Calculated properties

FePt3Ni4 (010) surface (space group Immm), 3.7 Å slab | r²SCAN | net magnetic moment μ: 1.05 μ_B/atom
Ag2W5S12 (space group P2) | r2SCAN+rVV10 | net magnetic moment μ: 0.00 μ_B/atom
ordered Zr0.5Ti0.5Zn2 (space group F-43m), +1.5% isotropic strain within the (001) plane | GGA-PBEsol | net magnetic moment μ: 0.33 μ_B/atom
CsK2MnCl8 (space group P2/m) | r2SCAN+U+rVV10 | net magnetic moment μ: 0.00 μ_B/atom